Computed values

Co1 Mn1 Ru1 Ta1 (F4̄3m, #216) by DFT (r2SCAN) => 5d orbital population per Ta atom (occupied states) 3.9, occupied Ta 5d band center relative to the Fermi level -3.17 eV, 3d orbital population per Mn atom (occupied states) 5.6, occupied Mn 3d band center relative to the Fermi level -2.84 eV, 3d orbital population per Co atom (occupied states) 7.8, occupied Co 3d band center relative to the Fermi level -2.39 eV
Fe₃(HPO₄)₄·4H₂O (P2₁/c, #14) by r2SCAN+U => 3d orbital population per Fe atom (occupied states) 5.8, centre of gravity of the occupied Fe 3d states with respect to the top of the valence band -5.76 eV, 1s orbital population per H atom (occupied states) 0.4, centre of gravity of the occupied H 1s states with respect to the top of the valence band -8.67 eV, 3p orbital population per P atom (occupied states) 1.1, centre of gravity of the occupied P 3p states with respect to the top of the valence band -6.74 eV
Ag1 Sn6 Sr2 (Amm2, #38) by DFT (r2SCAN) => 4d orbital population per Ag atom (occupied states) 9.8, occupied Ag 4d band center relative to the Fermi level -5.57 eV, 5s orbital population per Sn atom (occupied states) 1.6, occupied Sn 5s band center relative to the Fermi level -7.16 eV, 5p orbital population per Sn atom (occupied states) 2.9, occupied Sn 5p band center relative to the Fermi level -2.46 eV
In5 Ir1 Sc1 (P4/mmm, #123) by DFT (r2SCAN) => 5p orbital population per In atom (occupied states) 2.1, occupied In 5p band center relative to the Fermi level -3.71 eV
Ca2 Mn1 O6 Pu1 (R3̄, #148) by r2SCAN+U => 3d orbital population per Mn atom (occupied states) 4.8, centre of gravity of the occupied Mn 3d states with respect to the top of the valence band -4.48 eV, 6d orbital population per Pu atom (occupied states) 1.5, centre of gravity of the occupied Pu 6d states with respect to the top of the valence band -3.82 eV, 5f orbital population per Pu atom (occupied states) 4.8, centre of gravity of the occupied Pu 5f states with respect to the top of the valence band -1.39 eV
Br1 Cl4 Co1 Ga1 (P1̄, #2) by r2SCAN+U+rVV10 => 3d orbital population per Co atom (occupied states) 7.2, centre of gravity of the occupied Co 3d states with respect to the top of the valence band -3.45 eV, 4s orbital population per Ga atom (occupied states) 0.9, centre of gravity of the occupied Ga 4s states with respect to the top of the valence band -8.42 eV, 4p orbital population per Ga atom (occupied states) 1.5, 4p orbital population per Br atom (occupied states) 5.5
Cu2 In1 Y2 (P4/mbm, #127) by DFT (r2SCAN) => 5p orbital population per In atom (occupied states) 2.6, occupied In 5p band center relative to the Fermi level -2.09 eV
Eu2 Se4 Si1 (P2₁/m, #11) by r2SCAN+rVV10 => 5d orbital population per Eu atom (occupied states) 1.3, 4f orbital population per Eu atom (occupied states) 7.0, centre of gravity of the occupied Eu 4f states with respect to the top of the valence band -0.23 eV, 3p orbital population per Si atom (occupied states) 2.3, 4p orbital population per Se atom (occupied states) 4.6, centre of gravity of the occupied Se 4p states with respect to the top of the valence band -4.00 eV
BaLaBr5 (C2/c) by r2SCAN+rVV10 => 5p orbital population per Ba atom (occupied states) 6.0, centre of gravity of the occupied Ba 5p states with respect to the top of the valence band -11.92 eV, 5d orbital population per La atom (occupied states) 1.6, 4f orbital population per La atom (occupied states) 0.2, centre of gravity of the occupied La 4f states with respect to the top of the valence band -1.37 eV, 4p orbital population per Br atom (occupied states) 5.5
KScSiSe4 (P21/m) by r2SCAN+rVV10 => 3p orbital population per K atom (occupied states) 6.0, centre of gravity of the occupied K 3p states with respect to the top of the valence band -13.77 eV, 3d orbital population per Sc atom (occupied states) 1.6, 3p orbital population per Si atom (occupied states) 2.3, 4p orbital population per Se atom (occupied states) 4.7, centre of gravity of the occupied Se 4p states with respect to the top of the valence band -2.37 eV
Cu4 La1 Zn1 (F4̄3m, #216) by DFT (r2SCAN) => 3d orbital population per Zn atom (occupied states) 10, occupied Zn 3d band center relative to the Fermi level -7.40 eV
Ag5 Al7 La1 (Imm2, #44) by DFT (r2SCAN) => 3p orbital population per Al atom (occupied states) 2.3, occupied Al 3p band center relative to the Fermi level -3.74 eV
BiCm₃Sn₄O₁₄ (R3̄m, #166) by DFT (r2SCAN) => 6s orbital population per Bi atom (occupied states) 1.9, centre of gravity of the occupied Bi 6s states with respect to the top of the valence band -8.66 eV, 6p orbital population per Bi atom (occupied states) 1.2, centre of gravity of the occupied Bi 6p states with respect to the top of the valence band -4.32 eV, occupation number n_6d per Cm atom 1.1, mean energy of filled Cm 6d states referenced to the top of the valence band -3.47 eV
C4H12N2S2Zn (C2/c) by r2SCAN+rVV10 => 2p orbital population per N atom (occupied states) 4.1, centre of gravity of the occupied N 2p states with respect to the top of the valence band -5.67 eV, 1s orbital population per H atom (occupied states) 0.6, centre of gravity of the occupied H 1s states with respect to the top of the valence band -5.92 eV, 3d orbital population per Zn atom (occupied states) 10, centre of gravity of the occupied Zn 3d states with respect to the top of the valence band -5.40 eV
In5 Ru1 Y1 (P4/mmm, #123) by DFT (r2SCAN) => 5p orbital population per In atom (occupied states) 1.9, occupied In 5p band center relative to the Fermi level -3.22 eV
Cr2 Cs2 O7 (P1̄, #2) by DFT (r2SCAN) => 5p orbital population per Cs atom (occupied states) 5.9, centre of gravity of the occupied Cs 5p states with respect to the top of the valence band -5.61 eV, 3d orbital population per Cr atom (occupied states) 3.9, centre of gravity of the occupied Cr 3d states with respect to the top of the valence band -3.39 eV, 2p orbital population per O atom (occupied states) 4.7, centre of gravity of the occupied O 2p states with respect to the top of the valence band -1.93 eV
Ca2 Pd3 Zn1 (R3̄m, #166) by DFT (r2SCAN) => 4d orbital population per Pd atom (occupied states) 9.6, occupied Pd 4d band center relative to the Fermi level -3.04 eV, 3d orbital population per Zn atom (occupied states) 10, occupied Zn 3d band center relative to the Fermi level -7.33 eV
C15H16N4O2 (Cc) by r2SCAN+rVV10 => 2p orbital population per N atom (occupied states) 3.6, centre of gravity of the occupied N 2p states with respect to the top of the valence band -3.96 eV
Al1 Cu2 Hf2 In1 Pd2 (P4̄m2, #115) by DFT (r2SCAN) => 5s orbital population per In atom (occupied states) 1.1, occupied In 5s band center relative to the Fermi level -6.62 eV, 5p orbital population per In atom (occupied states) 2.6, occupied In 5p band center relative to the Fermi level -3.18 eV, 3p orbital population per Al atom (occupied states) 2.6, occupied Al 3p band center relative to the Fermi level -3.19 eV
La3IrAu2 (C2/m) by DFT (r2SCAN) => 5d orbital population per Au atom (occupied states) 9.6, occupied Au 5d band center relative to the Fermi level -5.08 eV
Y2SnN (P63/mmc) by DFT (r2SCAN) => 4d orbital population per Y atom (occupied states) 1.8, occupied Y 4d band center relative to the Fermi level -2.59 eV, 5s orbital population per Sn atom (occupied states) 1.5, occupied Sn 5s band center relative to the Fermi level -7.28 eV, 5p orbital population per Sn atom (occupied states) 2.8, occupied Sn 5p band center relative to the Fermi level -2.28 eV
Cu10 Hg3 S20 Sn5 Zn2 (C2, #5) by DFT (r2SCAN) => 5s orbital population per Sn atom (occupied states) 1.2, centre of gravity of the occupied Sn 5s states with respect to the top of the valence band -9.15 eV, 5p orbital population per Sn atom (occupied states) 2.0, 3p orbital population per S atom (occupied states) 4.8, centre of gravity of the occupied S 3p states with respect to the top of the valence band -4.10 eV
Au4 Br3 Cl1 (Cmm2, #35) by r2SCAN+rVV10 => 5d orbital population per Au atom (occupied states) 9.7, centre of gravity of the occupied Au 5d states with respect to the top of the valence band -3.38 eV, 4p orbital population per Br atom (occupied states) 5.3, centre of gravity of the occupied Br 4p states with respect to the top of the valence band -3.57 eV, 3p orbital population per Cl atom (occupied states) 5.4, centre of gravity of the occupied Cl 3p states with respect to the top of the valence band -4.22 eV
Br6 Cs1 Hg1 Sc1 (P312, #149) by r2SCAN+rVV10 => 5p orbital population per Cs atom (occupied states) 6.0, centre of gravity of the occupied Cs 5p states with respect to the top of the valence band -6.74 eV, 5d orbital population per Hg atom (occupied states) 10, centre of gravity of the occupied Hg 5d states with respect to the top of the valence band -5.36 eV, 3d orbital population per Sc atom (occupied states) 1.5, 4p orbital population per Br atom (occupied states) 5.5